## CoNi4Ir7 (No. 65)
PBEsol+DMFT results
electronic specific heat coefficient: 48.79 mJ/(mol K²)

## CoNiZn2 (No. 225), (1 1 0) slab, 6.0 Å thick film
PBEsol+DMFT results
electronic specific heat coefficient: 28.572 mJ/(mol K²)

## La3YIn12 (No. 123)
DFT (r2SCAN) results
energy above the convex hull: 8 meV atom⁻¹
cohesive energy Ec: 3.37 eV atom⁻¹
total DOS at the Fermi energy: 0.54 per eV per atom
bare electronic specific heat coefficient γ: 20.3 mJ/(mol K²)
ρ: 7.38 g/cm³

## Y2AsO (No. 166)
DFT (r2SCAN) results
energy above the convex hull: 279 meV atom⁻¹
cohesive energy Ec: 5.73 eV atom⁻¹
total DOS at the Fermi energy: 0.36 per eV per atom
bare electronic specific heat coefficient γ: 3.36 mJ/(mol K²)
ρ: 5.90 g/cm³